Computed values

SiTe in Cm, #8 by r²SCAN+rVV10 (remark: elastically unstable) → second-order elastic constant C44 -1.1 GPa, second-order elastic constant C55 19.8 GPa, second-order elastic constant C66 17.3 GPa, second-order elastic constant C15 -2.7 GPa, second-order elastic constant C25 4.3 GPa, second-order elastic constant C35 -21.6 GPa